- HfTaN2 (P-6m2): r²SCAN unit cell volume (4 atoms) 44.20 Å³
- PdRhIr (P-3m1): GGA-PBEsol unit cell volume (6 atoms) 84.12 Å³, volume per atom 14.02 Å³
- Rb2PtCl4 (rubidium tetrachloroplatinate) (P4/mmm): revPBE unit cell volume (7 atoms) 262.0 Å³, volume per atom 37.42 Å³
- Ca3SrGe4 (Cm): HSE unit cell volume 414.6 Å³, number of formula units Z 2
- fluorite calcium fluoride: HSE unit cell volume 163.4 Å³, number of formula units Z 4
- AgYSeTe (R-3m): r2SCAN+SOC unit cell volume (hexagonal axes, 24 atoms) 655.7 Å³
- Ga2NSb (P-4m2): GGA-PBE unit cell volume 78.49 Å³, number of atoms in the cell 4
- AuBa2 (Cmce): AM05 (remark: doubtful: it relaxed to a cell whose proportions differ from the given one's by over 8%) unit cell volume 528.6 Å³, number of atoms in the cell 12
- CuNa2PS4 (I-4): DFT-LDA unit cell volume 314.0 Å³, number of atoms in the cell 16, volume per atom 19.62 Å³
- Sn2AgTe3 (P-3m1): r²SCAN unit cell volume (Z = 1) 175.1 Å³
- C14H18Br4GeN2 (C2/m): r2SCAN+rVV10 unit cell volume (78 atoms) 869.7 Å³
- CdMgS2 (P3m1): SevenNet-l3i5 (machine-learned potential) unit cell volume 98.61 Å³, number of formula units Z 1